Simulation summary

LaAuSe2 [#58], -1.5% biaxial strain in the (010) plane by r²SCAN => strain energy 1.371 meV atom⁻¹, average in-plane stress (tensile positive) -0.513 GPa
Cd2OS [#8] by r2SCAN + SOC (remark: The undoped crystal's own electrons and holes change the coefficient by 10 μV/K or more up to 10¹⁸ per cm³ at 600 K and up to 10¹⁹ at 900 K, and the second set's often at heavier doping and lower temperature too. Those values, of which some even have their sign reversed, hang on the gap, and on giving electrons and holes the same relaxation time. r2SCAN usually makes a gap too narrow. HSE06 gives these bands a gap of 1.19 eV) => intrinsic electrical conductivity divided by the relaxation time at 300 K 5e-05 ×10¹⁸ per Ω m s, intrinsic electrical conductivity divided by the relaxation time at 600 K 0.030 ×10¹⁸ per Ω m s, intrinsic electrical conductivity divided by the relaxation time at 900 K 0.30 ×10¹⁸ per Ω m s
TiCrAl6 [P4/mmm] by r²SCAN => volume-specific absorption cross-section σ_abs/V of a small sphere in H₂O (400–700 nm) 12 μm²/μm³, volume-specific absorption cross-section σ_abs/V of a small sphere in H₂O (700–1350 nm) 4.4 μm²/μm³
Y6Zn5In [#71] by r²SCAN => principal EFG component V_zz at the In site -1.17 ×10²¹ V/m², η_Q(In) 0.30, magnitude of C_Q(In) 21.9 MHz, In NQR frequency ν_NQR (highest line) 3.63 MHz
TiPd5In2 [#139] by r²SCAN => volume 16.1 A^3/atom
SrPtCuSb2 [#129], random mixed crystal by r²SCAN (remark: The cell didn't keep the structure that is given, since the atoms of one kind of site moved 0.24 Å together, so its values are those of a distorted form) => mean Pt–Sb bond distance in the given structure 2.70 Å, mean Cu–Sb bond distance in the given structure 2.67 Å
samarium oxide fluoride [#62], at 300 K by r²SCAN => lattice heat conductivity 2.2 W/m-K, lattice contribution to thermal conductivity in the isotopically pure limit 2.2 W/m-K, phonon thermal conductivity κ_ph in grains of size 100 nm 1.9 W/m-K, phononic thermal diffusivity 0.84 mm²/s, volumetric heat capacity at constant volume 2.65 MJ/(m³ K), heat-capacity-weighted relative anharmonic linewidth (% of phonon frequency) 4.1
Zn2Sn2AsP3 [C2], (001) surface by r²SCAN => surface energy γ 0.76 J/m2
Y3Sc3RhSi2 [#38] by r²SCAN => log-log slope of magnetic moment versus volume 0.36, B 82.1 GPa
RhPdPt2 [#123] by r²SCAN => imaginary part of the interband dielectric function at 3 eV 13, imaginary part of the interband dielectric function at 5 eV 4.3
NiAs-type zirconium monotelluride by HSE => computed energy gap 0.00 eV
Cu2CdSnTe3Se [#8] by r2SCAN + SOC (remark: The undoped crystal's own electrons and holes change the coefficient by 10 μV/K or more up to 10¹⁹ per cm³ at 300 K, up to 10²⁰ at 600 K and up to 10²⁰ at 900 K, and the second set's often at heavier doping and lower temperature too. Those values, of which some even have their sign reversed, hang on the gap, and on giving electrons and holes the same relaxation time. r2SCAN usually makes a gap too narrow. HSE06 gives these bands a gap of 0.51 eV) => relaxation-time-normalized conductivity at 300 K (undoped, third-highest principal value) 0.45 ×10¹⁸ per Ω m s, relaxation-time-normalized conductivity at 600 K (undoped, third-highest principal value) 1.7 ×10¹⁸ per Ω m s, relaxation-time-normalized conductivity at 900 K (undoped, third-highest principal value) 3.7 ×10¹⁸ per Ω m s
Al2CrS4 [#74] by r²SCAN => aluminum 3p occupation number per atom 1.6, chromium 3d occupation number per atom 4.8, E_F-referenced center of mass of the occupied Cr 3d partial DOS -2.70 eV, sulfur 3p occupation number per atom 4.8, E_F-referenced center of mass of the occupied S 3p partial DOS -4.92 eV
Y2Pt6B [R-3m] by r²SCAN => density of states at the Fermi level with spin-orbit coupling 0.25 per eV per atom, spin-orbit-corrected cohesive energy E_coh 6.03 eV atom⁻¹
C15H14BrNO [#1] by r2SCAN+rVV10 => carbon 2p occupation number per atom 2.8, occupied C 2p band centre relative to the VBM -5.23 eV, hydrogen 1s occupation number per atom 0.7, occupied H 1s band centre relative to the VBM -6.00 eV, oxygen 2p occupation number per atom 4.4, occupied O 2p band centre relative to the VBM -4.98 eV
Ca2MgN [#166] by r²SCAN => imaginary part of the interband dielectric function at 3 eV 5.9, imaginary part of the interband dielectric function at 5 eV 2.1
AlB2-type vanadium diboride [#191] by r²SCAN => K_0 296 GPa; vs expt.: bulk modulus 322 GPa
HfSe0.222S1.778 [#164], random mixed crystal by HSE => E_c(M) − E_VBM 1.87 eV, band gap from the valence band maximum to the conduction band edge near k = (0, 0.29, 0.26) 2.11 eV
RbCoTiSe3 [P21/m] by r²SCAN => effective hole mass m_h parallel to [101] 1.5 m₀, m*_h,b 1.8 m₀
Ca2Au2Al6Si3 [#107] by r²SCAN => density of states at the Fermi level with spin-orbit coupling 0.29 per eV per atom
Ca2HgOsO6 [#146] by r²SCAN => magnetization M 0.00 μB per atom
ordered In0.5Al0.5Sb [#115], Al_In, in the growth that favours it most by r2SCAN+rVV10 with HSE06 band edges => midgap formation energy 0.01 eV
potassium isocyanate [#46] by r²SCAN => magnetization M 0.00 μB per atom
film of Si(110) (Fd-3m) on InGaP2(112) (P-4m2) [zincblende (110)], coincidence cell 2 by HSE (remark: not checked against measurements) => valence band lineup (film measured from the substrate) 0.06 eV, conduction band lineup (film measured from the substrate) -0.61 eV
α-strontium carbodiimide by r²SCAN => Fröhlich α (electrons) 2.82, electron polaron stabilization energy 137 meV, electron polaron effective mass 1.2 m₀, Fröhlich electron-phonon coupling parameter for holes 4.63, polaron binding energy for holes 229 meV, average energy of the polar longitudinal-optic modes 47 meV
Ga2SiTe [#122], at 300 K by r2SCAN+rVV10 => cubic anharmonic force as a percentage of the harmonic force at classical thermal displacements 17, % of heat-carrying phonon scattering from 4ph processes 10, tunnelling contribution as a percentage of thermal conductivity 1
Ba2NH [R-3m], Si on N's site by r2SCAN with HSE06 band edges => (+3/+2) charge transition level above the VBM 1.12 eV, (+3/+2) charge transition level below the CBM 0.86 eV
BiCd2AlO6 [#146] by r²SCAN => enthalpy of formation -1.67 eV atom⁻¹
LaPt2Al2 [#139] by r²SCAN => imaginary part of the interband dielectric function at 0.5 eV 66, imaginary part of the interband dielectric function at 0.75 eV 36, imaginary part of the interband dielectric function at 1 eV 24, imaginary part of the interband dielectric function at 1.25 eV 22, imaginary part of the interband dielectric function at 1.5 eV 24, imaginary part of the interband dielectric function at 2 eV 9.5
PdAuGa4 [P4/mmm] by r²SCAN => volume 18.0 A^3/atom
Bi2Sb2S3Te3 [P2/m], sheet, 1 layer by rVV10 => computed energy gap 0.21 eV
AgCuNi2F8 [Cmmm], (010) surface, ending in F over F and AgCuNi2F4 by r²SCAN => surface energy γ 0.34 J/m2